Calculated properties

Within DFT (LDA), GeSb$_2$Se$_2$Te$_2$ (I$\bar{4}$m2) is found to have a cell volume (Z = 2) of 374.5 Å³ and a volume per atom of 26.75 Å³.
Within DFT (r2SCAN), DyHgSn (P6$_3$/mmc) is found to have a unit cell volume of 308.3 Å³ and a number of formula units Z of 4.
Within rMS-RPBEl, AuPdAgIn (Pmmm) is found to have a cell volume V of 69.13 Å³ and a number of formula units Z of 1.
Within PET-MAD-S 1.6 (machine-learned potential), Pd$_5$Ga (P$\bar{6}$2m) is found to have a unit cell volume of 88.69 Å³ and a number of formula units Z of 1.
Mg$_4$P$_2$BrCl (I$\bar{4}$) was studied in DFT (r2SCAN), where its cell volume (16 atoms) equals 413.7 Å³.
Within DFT-PBEsol, PbSnSSe (R3m) is found to have a volume of the unit cell (hexagonal axes, 12 atoms) of 311.6 Å³ and a volume per atom of 25.97 Å³.
Within DFT-PBEsol, LiYS$_2$ (I4$_1$/amd) is found to have a cell volume of 317.1 Å³ and a number of formula units Z of 4.
Within DFT-PBEsol, SrAg$_2$GaSi (C2) (remark: doubtful: it relaxed to a cell whose proportions differ from the given one's by over 8%) is found to have a volume of the conventional unit cell of 206.7 Å³ and a number of formula units Z of 2.
Ca2Fe2O5 (Pnma) was studied in rVV10, where its conventional cell volume equals 454.0 Å³ and its number of atoms in the cell equals 36.
Within DFT-PBEsol, Cd3B2Ge3C2 (P-6m2) is found to have a cell volume V of 152.9 Å³ and a number of formula units Z of 1.
Within DFT-PBEsol, PbHgS2 (P3m1) is found to have a conventional cell volume of 353.7 Å³ and a number of formula units Z of 3.
Within DFT (r2SCAN), Mn$_3$Co$_3$Ga$_2$ (Pmmm) is found to have a volume of the conventional unit cell of 102.2 Å³ and a number of formula units Z of 1.
NiCu$_2$In (F$\bar{4}$3m) was studied in DFT-PBEsol, where its unit cell volume equals 211.0 Å³ and its number of atoms in the cell equals 16.
Within DFT (r2SCAN), CsSrH$_2$F (P4/mmm) is found to have a cell volume (5 atoms) of 112.0 Å³.
Within DFT-PBE, NaLiTa$_2$O$_6$ (Fm$\bar{3}$m) is found to have a unit cell volume of 499.1 Å³, a number of formula units Z of 4 and a volume per atom of 12.48 Å³.
Within DFT-PBEsol, TiMn4Al (F-43m) is found to have a cell volume (Z = 4) of 288.1 Å³ and a volume per atom of 12.00 Å³.
SnGeCSi5 (Cm) was studied in GFN1-xTB (tight binding), where its unit cell volume (Z = 2) equals 319.2 Å³.
Within DFT-PBEsol, BaGaSb (P3m1) is found to have a cell volume (3 atoms) of 93.23 Å³ and a volume per atom of 31.08 Å³.
GeH$_2$·NH$_3$·H$_2$O (P2$_1$/c) was studied in r2SCAN+rVV10, where its cell volume V (Z = 4) equals 383.2 Å³.
Within DFT (r2SCAN), Ca$_3$NiSi$_3$ (C2/m) is found to have a unit cell volume of 586.9 Å³, a number of atoms in the cell of 28 and a volume per atom of 20.96 Å³.
Within DFT (r2SCAN), Hf$_2$Zr$_3$Ru$_4$Pt$_2$ (I4/mmm) is found to have a conventional cell volume (22 atoms) of 380.2 Å³ and a volume per atom of 17.28 Å³.
Within DFT (r2SCAN), Ti$_2$V$_3$Si$_4$ (P2$_1$/c) is found to have a unit cell volume of 246.5 Å³, a number of atoms in the cell of 18 and a volume per atom of 13.70 Å³.
BiAs (bismuth arsenide) (R3m) was studied in vdW-DF-cx, where its conventional cell volume (hexagonal axes) equals 164.2 Å³, its number of formula units Z equals 3 and its volume per atom equals 27.37 Å³.
Within DFT (r2SCAN), NdCrB$_4$ (Cmmm) is found to have a cell volume V of 253.2 Å³, a number of atoms in the cell of 24 and a volume per atom of 10.55 Å³.